## Zn₂SnSiAs₄ in I-4, tetragonal, interstitial H (Hᵢ), in the growth that favours it most
r2SCAN with HSE06 band edges results
formation energy for EF in the middle of the band gap: 1.73 eV